First-principles data

Calculations on the (11-20) surface of BeCN2 in P63cm with r2SCAN yield a surface energy of 0.87 J/m². With PBEsol, we obtain for the (010) surface of Cs2GeSeTe in P21/m (6.6 Å film) a surface energy of 0.17 J/m². Calculations on the (010) surface of CdZnTeSe in Cc (ending in CdTe over ZnSe) with r²SCAN+rVV10 yield a surface energy of 0.44 J/m². Calculations on a (101) slab of orthorhombic copper diselenide in No. 58 with r2SCAN yield a surface energy of 0.25 J/m². With r²SCAN+rVV10, we obtain for the (110) surface of AgMg2AlS4 in Pmn21 a surface energy of 0.60 J/m². With PET-MAD-S 1.6 (machine-learned potential), we obtain for a (11-20) slab of rhombohedral Mg2 Pb3 S4 Se1 in No. 166 (6.0 Å film) a surface energy of 0.63 J/m². With r2SCAN, we obtain for a (131) slab of orthorhombic Ba1 Lu2 O4 in No. 63 a surface energy of 0.98 J/m². Calculations on the (01-12) surface of CsBiTe2 in P-3m1 with r²SCAN+rVV10 yield a surface energy of 0.32 J/m². Calculations on a (100) slab of tetragonal Al1 Nb1 Ni6 in No. 123 (no spin) with r2SCAN yield a surface energy of 2.66 J/m². Calculations on a (010) slab of orthorhombic B2 Si1 W2 in No. 65 with r2SCAN yield a surface energy of 1.16 J/m². With r2SCAN, we obtain for a (21-30) slab of hexagonal Ag5 Sr1 in No. 191 a surface energy of 0.86 J/m². Calculations on a (01-18) slab of rhombohedral C4 Th3 Zr1 in No. 166 with r2SCAN yield a surface energy of 0.88 J/m².